Computed values

Task: estimate the r2SCAN result for GdBiSc₂O₆ in Pmn2₁, no. 31.
Answer: volume of the conventional unit cell 256.2 Å³, number of atoms in the cell 20 and volume per atom 12.81 Å³